Crystal, Space group, Method, Result
Y2IrPtC, P4/mmm, r²SCAN, ΔE_hull 71 meV/atom; E_coh 6.59 eV atom⁻¹; total DOS at the Fermi energy 0.37 per eV per atom; Sommerfeld constant without mass enhancement 4.30 mJ/(mol K²); crystal density 10.21 g/cm3; formation energy E_f calculated with spin–orbit coupling (SOC) -0.834 eV atom⁻¹
BiGeLa4, P21/m, r²SCAN, ΔE_hull 93 meV/atom; E_coh 4.41 eV atom⁻¹; total DOS at the Fermi energy 0.73 per eV per atom; Sommerfeld constant without mass enhancement 10.32 mJ/(mol K²); crystal density 7.19 g/cm3; formation energy E_f calculated with spin–orbit coupling (SOC) -0.746 eV atom⁻¹
AcO12Pa3Rb4, Im-3m, r²SCAN, ΔE_hull 83 meV/atom; E_coh 6.01 eV atom⁻¹; total DOS at the Fermi energy 0.44 per eV per atom; Sommerfeld constant without mass enhancement 21.0 mJ/(mol K²); crystal density 6.78 g/cm3; formation energy E_f calculated with spin–orbit coupling (SOC) -3.067 eV atom⁻¹
Cr2GeMo, P42/mmc, r²SCAN, ΔE_hull 76 meV/atom; E_coh 4.12 eV atom⁻¹; total DOS at the Fermi energy 0.60 per eV per atom; Sommerfeld constant without mass enhancement 5.60 mJ/(mol K²); crystal density 8.15 g/cm3
Ag2Br6CuPb, P1, r²SCAN+rVV10, ΔE_hull 61 meV/atom; E_coh 2.80 eV atom⁻¹; total DOS at the Fermi energy 0.22 per eV per atom; Sommerfeld constant without mass enhancement 5.2 mJ/(mol K²); crystal density 5.83 g/cm3; formation energy E_f calculated with spin–orbit coupling (SOC) -0.526 eV atom⁻¹
Al5CaPt3, Cmcm, r²SCAN, ΔE_hull 85 meV/atom; E_coh 5.07 eV atom⁻¹; total DOS at the Fermi energy 0.35 per eV per atom; Sommerfeld constant without mass enhancement 7.47 mJ/(mol K²); crystal density 7.67 g/cm3; formation energy E_f calculated with spin–orbit coupling (SOC) -0.939 eV atom⁻¹
Ni5PPt6, Immm, r²SCAN, ΔE_hull 93 meV/atom; E_coh 5.20 eV atom⁻¹; total DOS at the Fermi energy 0.72 per eV per atom; Sommerfeld constant without mass enhancement 20.3 mJ/(mol K²); crystal density 15.59 g/cm3; formation energy E_f calculated with spin–orbit coupling (SOC) -0.128 eV atom⁻¹
HfTa2Te6, C2/m, r²SCAN+rVV10, ΔE_hull 41 meV/atom; E_coh 4.84 eV atom⁻¹; total DOS at the Fermi energy 0.51 per eV per atom; Sommerfeld constant without mass enhancement 10.89 mJ/(mol K²); crystal density 8.53 g/cm3; formation energy E_f calculated with spin–orbit coupling (SOC) -0.568 eV atom⁻¹